{"formula": "GexPb1−xTe (x = 0.857)", "sg": "R3m", "case": "random solid solution", "xc": "r2SCAN+rVV10", "energy of mixing [meV atom⁻¹]": 17.4, "regular-solution coefficient of the mixing energy [eV per shared site]": 0.284, "ρ_calc [g/cm^3]": 6.40, "volume in excess of the Vegard's law prediction [%]": 1.3}
{"formula": "In5.25Ga1.75Te10", "sg": "R32", "case": "random solid solution", "xc": "r2SCAN+rVV10", "energy of mixing [meV atom⁻¹]": 3.6, "regular-solution coefficient of the mixing energy [eV per shared site]": 0.046, "ρ_calc [g/cm^3]": 5.56, "volume in excess of the Vegard's law prediction [%]": 0.3}
{"formula": "Cu2CdSiSe0.417S3.583", "sg": "Pmn21", "case": "random solid solution", "xc": "r2SCAN meta-GGA", "energy of mixing [meV atom⁻¹]": 2.5, "regular-solution coefficient of the mixing energy [eV per shared site]": 0.053, "ρ_calc [g/cm^3]": 4.44, "volume in excess of the Vegard's law prediction [%]": 0.0}
{"formula": "CdSn(As1−xPx)2 (x = 0.9)", "sg": "I-42d", "case": "random solid solution", "xc": "r2SCAN+rVV10", "energy of mixing [meV atom⁻¹]": 1.3, "regular-solution coefficient of the mixing energy [eV per shared site]": 0.029, "ρ_calc [g/cm^3]": 4.92, "volume in excess of the Vegard's law prediction [%]": 0.0}